Calculated properties

| Compound | Symmetry | Method | Result |
|---|---|---|---|
| neodymium rhenium boride NdReB2 | Pnma | DFT-PBE | unit cell volume 216.6 Å³; number of atoms in the cell 16 |
| SnGe3O6 | R3 | r2SCAN+rVV10 | unit cell volume (hexagonal axes) 424.5 Å³; number of formula units Z 3 |
| Ti8CuPdZn2 intermetallic | I4/mmm | DFT (r2SCAN) | cell volume (24 atoms) 380.5 Å³; volume per atom 15.85 Å³ |
| YOBr (yttrium oxide bromide) | Pmmn | DFT (r2SCAN) | unit cell volume 148.4 Å³; number of formula units Z 2 |
| L12 TaCo3 | - | SevenNet-l3i5 (machine-learned potential) | unit cell volume (4 atoms) 48.27 Å³ |
| CoNi2Al intermetallic | R-3m | PET-OMat-S (machine-learned potential) | unit cell volume (hexagonal axes) 139.0 Å³; number of atoms in the cell 12 |
| α-cristobalite SiO2 | P41212 | DFT (r2SCAN) | cell volume 172.1 Å³; number of formula units Z 4 |
| strontium lanthanum nitride SrLaN2 | C2/m | hybrid DFT (HSE06) | unit-cell volume 313.0 Å³; number of atoms in the cell 16 |
| titanium chromium germanide Ti3Cr2Ge3 | P63/mcm | r2SCAN+rVV10 | unit-cell volume (Z = 2) 238.9 Å³ |
| orthorhombic nickel monosilicide | Pnma | PET-OMat-S (machine-learned potential) | conventional cell volume 96.93 Å³; number of atoms in the cell 8 |
| Na2LiAsSe4 | I-4 | DFT (r2SCAN) | conventional cell volume 411.3 Å³; number of atoms in the cell 16 |
| Nb3Mo3Al2 intermetallic | Pmm2 | PET-MAD-S 1.6 (machine-learned potential) | conventional cell volume 130.3 Å³; number of atoms in the cell 8 |
| PtAlSn | F-43m | r2SCAN+rVV10 | unit cell volume (Z = 4) 232.7 Å³; volume per atom 19.39 Å³ |
| lutetium chromium molybdenum nitride Lu2Cr6MoN9 | R-3 | hybrid DFT (HSE06) | unit-cell volume (hexagonal axes) 535.7 Å³; number of atoms in the cell 54; volume per atom 9.920 Å³ |
| copper gallium germanide CuGaGe | P4/nmm | DFT-PBEsol | unit-cell volume 97.38 Å³; number of atoms in the cell 6; volume per atom 16.23 Å³ |
| La3Co2Ni4 intermetallic | C2/m | PET-OMat-S (machine-learned potential) | volume of the conventional unit cell (Z = 2) 342.2 Å³ |